DFT results

Within r2SCAN, Hf4ZrC4 (C2/m) is found to have a minimum over directions of the r2SCAN phonon-limited resistivity ρ at 300 K of 13.92 μΩ·cm, a resistivity anisotropy ρ_max/ρ_min (r2SCAN) of 2.71, a Ziman resistivity ρe-ph at T = 77 K (r²SCAN) of 1.79 μΩ·cm, a phonon-limited (1/ρ)(dρ/dT) at T = 300 K from r2SCAN of 0.471 % per K, an electron transport lifetime τtr at 300 K (Drude model, r2SCAN) of 19.1 fs and a ħω_p (r²SCAN) of 3.66 eV.

V3B4 (P-4m2) was studied in r2SCAN, where its minimum over directions of the r2SCAN phonon-limited resistivity ρ at 300 K equals 9.31 μΩ·cm, its resistivity anisotropy ρ_max/ρ_min (r2SCAN) equals 1.12, its Ziman resistivity ρe-ph at T = 77 K (r²SCAN) equals 0.33 μΩ·cm, its phonon-limited temperature coefficient of resistivity α (300 K) equals 0.504 % per K, its electron transport lifetime τtr at 300 K (Drude model, r2SCAN) equals 26.3 fs and its ħω_p (r²SCAN) equals 4.30 eV.

Within r2SCAN, ZrGa2 (#65) is found to have a minimum over directions of the r2SCAN phonon-limited resistivity ρ at 300 K of 17.16 μΩ·cm.

Nb5C4N (#12) was studied in r2SCAN, where its minimum over directions of the r2SCAN phonon-limited resistivity ρ at 300 K equals 36.68 μΩ·cm, its resistivity anisotropy ρ_max/ρ_min (r2SCAN) equals 1.43, its Ziman resistivity ρe-ph at T = 77 K (r²SCAN) equals 5.75 μΩ·cm, its phonon-limited (1/ρ)(dρ/dT) at T = 300 K from r2SCAN equals 0.393 % per K, its electron transport lifetime τtr at 300 K (Drude model, r2SCAN) equals 3.3 fs and its ħω_p (r²SCAN) equals 5.97 eV.

Within r2SCAN, Tl6IO12 (#148) is found to have a minimum over directions of the r2SCAN phonon-limited resistivity ρ at 300 K of 20.77 μΩ·cm, a resistivity anisotropy ρ_max/ρ_min (r2SCAN) of 1.06, a Ziman resistivity ρe-ph at T = 77 K (r²SCAN) of 1.68 μΩ·cm, a phonon-limited (1/ρ)(dρ/dT) at T = 300 K from r2SCAN of 0.470 % per K, an electron transport lifetime τtr at 300 K (Drude model, r2SCAN) of 33.1 fs and a ħω_p (r²SCAN) of 2.64 eV.

Zr5O2N (C2/c) was studied in r2SCAN, where its minimum over directions of the r2SCAN phonon-limited resistivity ρ at 300 K equals 92.96 μΩ·cm.